Computed values

TiGeO4 (space group Cmmm) by LDA => volume of the conventional unit cell 116.6 Å³, number of atoms in the cell 12
Cd2SSe (space group R3m) by PET-OMAD-S (machine-learned potential) => volume of the conventional unit cell (hexagonal axes) 316.7 Å³, number of formula units Z 3, volume per atom 26.39 Å³
trirutile copper(II) tantalate by SevenNet-l3i5 (machine-learned potential) => volume of the conventional unit cell (Z = 2) 211.2 Å³
Cu2GeP2 (space group I-42d) by r2SCAN => volume of the conventional unit cell 327.0 Å³, number of atoms in the cell 20
Al2Ga2PAs2Sb (space group P1) by HSE06 => volume of the conventional unit cell 189.0 Å³, number of formula units Z 1
LiTiO2 (space group I41/amd) by r2SCAN => volume of the conventional unit cell 137.5 Å³, number of atoms in the cell 16
In2AgP (space group Cmcm) by MS-PBEl => volume of the conventional unit cell 359.4 Å³, number of atoms in the cell 16
HfZrIr4Zn2 (space group I-4m2) by PBEsol => volume of the conventional unit cell (32 atoms) 488.7 Å³
cubic boron nitride by optB88-vdW => volume of the conventional unit cell 47.68 Å³, number of formula units Z 4
AuAlSe2 (space group Pccm) by HSE06+D3 => volume of the conventional unit cell (8 atoms) 209.2 Å³, volume per atom 26.15 Å³
CdHgSSe (space group P3m1) by r2SCAN => volume of the conventional unit cell 110.2 Å³, number of atoms in the cell 4
ZrTaSi (space group Ima2) by MACE-MPA-0 (machine-learned potential) => volume of the conventional unit cell (12 atoms) 212.9 Å³
ordered CdS0.75Te0.25 (space group P3m1) by PET-MAD-S 1.6 (machine-learned potential) => volume of the conventional unit cell 220.3 Å³, number of atoms in the cell 8
NH4GeH2Cl (space group P-1) by r2SCAN+rVV10 => volume of the conventional unit cell (Z = 2) 201.2 Å³, volume per atom 11.18 Å³
Sr2ScNbO6 (space group C2/c) by PBEsol => volume of the conventional unit cell 516.0 Å³, number of atoms in the cell 40
cubic perovskite CsHgF3 by PET-MAD-S 1.6 (machine-learned potential) => volume of the conventional unit cell 96.47 Å³, number of atoms in the cell 5
BiFeO3 (space group I213) by r2SCAN+U => volume of the conventional unit cell 601.2 Å³, number of atoms in the cell 40
Rb2Ni3S4 (space group Fmmm) by CHGNet 0.3.0 (machine-learned potential) => volume of the conventional unit cell (Z = 4) 833.8 Å³
W3VSi2C6 (space group P3m1) by r2SCAN+SOC => volume of the conventional unit cell 141.0 Å³, number of formula units Z 1
TaRh3Ge3 (space group Pm) by r2SCAN => volume of the conventional unit cell (Z = 10) 1086 Å³
Sc3BPb (space group Pm-3m) by LDA => volume of the conventional unit cell 95.86 Å³, number of formula units Z 1
LiSrWF8 (space group I-4) by r2SCAN+U => volume of the conventional unit cell 289.5 Å³, number of formula units Z 2
Sc3In3Ga2N8 (space group P2/m) by r2SCAN+D3(BJ)+SOC => volume of the conventional unit cell 180.1 Å³, number of atoms in the cell 16
ordered SnS1.2Te0.8 (space group P3m1) by rev-vdW-DF2 => volume of the conventional unit cell (15 atoms) 393.3 Å³
BaSrCu4O4 (space group I-4m2) by rigid-ion Morse (force field) (remark: doubtful: it relaxed to a cell whose proportions differ from the given one's by over 8%) => volume of the conventional unit cell 298.2 Å³, number of formula units Z 2
Sr2WMoO6 (space group Fm-3m) by r2SCAN => volume of the conventional unit cell 513.1 Å³, number of atoms in the cell 40
BaCo2Al9 (space group P6/mmm) by r2SCAN => volume of the conventional unit cell 212.3 Å³, number of formula units Z 1
InAlPSb (space group P21/m) by PET-OMat-S (machine-learned potential) => volume of the conventional unit cell (8 atoms) 188.3 Å³, volume per atom 23.53 Å³
TaSi3CGe3 (space group Pmm2) by SCAN => volume of the conventional unit cell (8 atoms) 150.8 Å³
HfZr3VN5 (space group I4mm) by MACE-MPA-0 (machine-learned potential) (remark: not the ground state) => volume of the conventional unit cell 232.5 Å³, number of atoms in the cell 20
CsTlCoO2 (space group Cccm) by PBE+U => volume of the conventional unit cell 810.0 Å³, number of atoms in the cell 40
ZrS2 (space group P42/nmc) by optB86b-vdW => volume of the conventional unit cell 166.1 Å³, number of atoms in the cell 6